First-principles data

Task: estimate the LDA result for monoclinic intermetallic SrCaAg$_{3}$In (space group Cm, No. 8) (remark: doubtful: it includes the strain energy of another functional's geometry).
Answer: ΔE$_{mix}$ vs. Cm Sr$_{2}$Ag$_{3}$In and Cm Ca$_{2}$Ag$_{3}$In 5.830 meV atom⁻¹